Computed values

ordered Mg0.5Zn0.5Ni [Fm-3m] was studied in r²SCAN, where its formation enthalpy equals -0.2 eV atom⁻¹.
Within r²SCAN, sodalite-type LaB3C3 is found to have a formation enthalpy of -0.1 eV atom⁻¹.
silver bismuth oxide (Ag5BiO4) [P21/c] was studied in r²SCAN, where its formation enthalpy equals -0.4 eV atom⁻¹.
C11H11F3O4 [C2] was studied in r2SCAN+rVV10, where its formation enthalpy equals -0.5 eV atom⁻¹.
Within HSE, MoIn2SbO8 [Cmmm] (remark: not the ground state) is found to have a formation enthalpy of -1.6 eV atom⁻¹.
hafnium zirconium molybdenum nitride (HfZr2MoN4) [P2/m] was studied in HSE, where its formation enthalpy equals -1.4 eV atom⁻¹.
intermetallic Zr4IrGa [I422] was studied in r²SCAN, where its formation enthalpy equals -0.6 eV atom⁻¹.
Within r²SCAN, intermetallic Ba2PdZn5 [Cmcm] is found to have a formation enthalpy of -0.3 eV atom⁻¹.
Ac2AsO2 [P-1] was studied in r²SCAN, where its formation enthalpy equals -2.9 eV atom⁻¹.
Cd4ZnSTe4 [R3m] was studied in GGA-PBEsol, where its formation enthalpy equals -0.4 eV atom⁻¹.
Within r²SCAN, Ca3InAsO3 [P63/mmc] is found to have a formation enthalpy of -1.8 eV atom⁻¹.
Within r²SCAN, calcium lanthanum gold germanide (CaLaAuGe) [F-43m] is found to have a formation enthalpy of -0.9 eV atom⁻¹.